Computed values

a-O$_{0.6}$La$_{0.2}$Al$_{0.2}$, vanadium on the Al site, site-averaged by HSE06 (remark: this method missed its lab check; a learned potential made the glass) -> vertical level above valence band (charge 0 to +1) 1.48 eV, vertical level below conduction band (charge 0 to +1) 3.79 eV, vertical level above valence band (charge -1 to 0) 2.75 eV, vertical level below conduction band (charge -1 to 0) 2.51 eV
a-O$_{0.4545}$Si$_{0.3636}$N$_{0.1818}$, Li in an interstitial position ($\mathrm{Li_{i}}$), site-averaged by HSE06 (remark: this method missed its lab check in oxides; a learned potential made the glass; HSE06 spreads holes too much in silica; only 3 of 6 sites gave a value) -> vertical level above valence band (charge 0 to +1) 1.31 eV, vertical level below conduction band (charge 0 to +1) 4.14 eV
a-O$_{0.6667}$Hf$_{0.3333}$, Eu on the Hf site (EuHf), site-averaged by HSE06 (remark: this method missed its lab check; a learned potential made the glass; only 2 of 5 sites gave a value) -> vertical level above valence band (charge -1 to 0) 0.11 eV, vertical level below conduction band (charge -1 to 0) 5.57 eV
a-O$_{0.75}$W$_{0.25}$, interstitial O ($\mathrm{O_{i}}$), site-averaged by HSE06 (remark: this method missed its lab check; a learned potential made the glass) -> vertical level above valence band (charge 0 to +1) 0.26 eV, vertical level below conduction band (charge 0 to +1) 3.55 eV, vertical level above valence band (charge -1 to -2) 3.57 eV, vertical level below conduction band (charge -1 to -2) 0.20 eV
amorphous InGaZnO4, Os on In's site, mean over sites by HSE06 (remark: this method missed its lab check; a learned potential made the glass) -> vertical level above valence band (charge +3 to +2) 2.10 eV, vertical level below conduction band (charge +3 to +2) 0.59 eV, vertical level above valence band (charge +1 to +2) 1.23 eV, vertical level below conduction band (charge +1 to +2) 1.46 eV, vertical level above valence band (charge 0 to +1) 1.74 eV, vertical level below conduction band (charge 0 to +1) 0.99 eV
a-Si–N (42.9 at.% Si and 57.1 at.% N), Mg on the Si site (MgSi), site-averaged by HSE06 (remark: this method missed its lab check in oxides; a learned potential made the glass) -> vertical level above valence band (charge -1 to -2) 2.04 eV, vertical level below conduction band (charge -1 to -2) 2.19 eV